{"compound": "BaBi2CuPt", "space_group": "P2_1/m", "method": "r2SCAN+rVV10", "elastic constant (C44) [GPa]": 25.0, "elastic constant (C55) [GPa]": 29.5, "elastic constant (C25) [GPa]": -8.8, "elastic constant (C35) [GPa]": 0.9}